crystal; symmetry; method; remark; magnetic moment [μB per formula unit]
La2YGa; P4/mmm; r2SCAN+rVV10; -; 0.00
Cu6Ga4S9; P1; LDA; -; 0.00
MoO3 (molybdic anhydride); Cmcm; r2SCAN+rVV10; -; 0.00
Cr2Ti3O8; C2/m; GGA-PBEsol; another spin order may be lower; 5.67
EuTl3; P63/mmc; r²SCAN; -; 0.00
Ca4CoCuAg2N2; I4/mmm; BEEF-vdW; another spin order may be lower; 1.41
Fe3Sn; Pm-3m; r²SCAN; -; 7.93
B3AsO6; C2; GGA-PBE; -; 0.00
Co3Ni3Cu; P6/mmm; r²SCAN; -; 7.55
SrMnFe3O7; Cc; r2SCAN+U; -; 0.00
NdSH; P4/nmm; HSE; another spin order may be lower; 3.00
SrMnCdP; P4/nmm; GGA-PBEsol; another spin order may be lower; 1.30
Li2NiZnSb2; Pna21; r²SCAN; -; 0.00
orthorhombic dibarium silicate; Pnma; r2SCAN+rVV10; -; 0.00
TaMn2Ni9; P4/mmm; r²SCAN; -; 11.21
SrPbGeO4; P212121; r²SCAN; -; 0.00
Cs2AgF4; Cmce; revPBE+D3; -; 1.00
BiSbTeSe2; R3m; r2SCAN+rVV10; -; 0.00
Ta6MoN7; P-6; r²SCAN; -; 0.00
La4Y2O9; C2/m; GGA-PBE; -; 0.00
MnFeCo; P4/nmm; r²SCAN; the magnetic order is undecided; 0.00
CuZn4S4Cl; P213; r2SCAN+rVV10; -; 0.00
In2SiO3; Cmc21; r²SCAN; -; 0.00
LaPtP; I41md; r²SCAN; -; 0.00
Mn3Co4Ge; Fmmm; GGA-PBEsol; "doubtful: it relaxed to a cell whose proportions differ from the given one's by over 8%; another spin order may be lower"; 13.00
TiAlGe; Cmcm; r²SCAN; -; 0.00
Ru2GaGe; Fm-3m; r²SCAN; -; 0.00
ScMg2; P-3m1; GGA-PBE; -; 0.4
Rh4Co5; I4/mmm; WC; -; 9.11
Bi3Ni2CoO8; Pmc21; HSE; -; 0.00
L12 VPd3; -; GGA-PBE; -; 0.00
Na3VF6 (sodium hexafluorovanadate(III)); Ia-3; HSE; the magnetic order is undecided; 2.0